When KSiN5O2 (P2_1/c) is calculated with PBEsol, the cell volume V (36 atoms) is 569.3 Å³ and the volume per atom is 15.81 Å³.
We ran HSE06 on Hf3NbCN3 (Amm2) and found that its cell volume V is 184.5 Å³, its number of atoms in the cell is 16 and its volume per atom is 11.53 Å³.
We ran r2SCAN on Sc4PdIn3 (P4/mmm) and found that its cell volume V (8 atoms) is 170.2 Å³.
When ordered KMgAs0.5P0.5 (P4/nmm) is calculated with r2SCAN+rVV10, the cell volume V (12 atoms) is 305.4 Å³.